{"formula": "TlAgInBr5", "sg": "C2/c", "xc": "r²SCAN+rVV10", "band centre from the valence band top (filled shells, In 5s) [eV]": -6.96, "electrons per atom (filled shells, In 5p)": 1.4, "electrons per atom (filled shells, Br 4p)": 5.4, "band centre from the valence band top (filled shells, Br 4p) [eV]": -2.56}
{"formula": "monoclinic NpS₂I₂", "sg": "C2/m, #12", "xc": "r²SCAN+rVV10", "band centre from the valence band top (filled shells, I 5p) [eV]": -1.75}
{"formula": "monoclinic SrAg₂SiSe₂S₂", "sg": "C2, #5", "xc": "DFT-r2SCAN", "band centre from the valence band top (filled shells, S 3p) [eV]": -4.02}
{"formula": "orthorhombic AgCuZrSe₃", "sg": "Cmcm, #63", "xc": "DFT-r2SCAN", "band centre from the valence band top (filled shells, Se 4p) [eV]": -3.40}